Simulation summary

Compound	Space group	Case	Theory	Result
Rb2CuAuCl2Br4	I4/mmm	P = 1 GPa	PBE0	calculated bandgap 1.60 eV
UV2Se6	C2/m	-	r2SCAN+rVV10	electric field gradient Vzz at V 0.42 ×10²¹ V/m²; η of the EFG at V 0.61; unsigned quadrupole coupling constant (QCC) of V 0.522 MHz; highest V NQR frequency 0.108 MHz